formula, space group, method, remark, energy above the convex hull [meV atom⁻¹], density [g/cm3], SOC-corrected formation energy [eV atom⁻¹]
RbPbTmBr6, "P312, #149", r2SCAN+rVV10, 4f levels left out, 28, 4.55, -1.705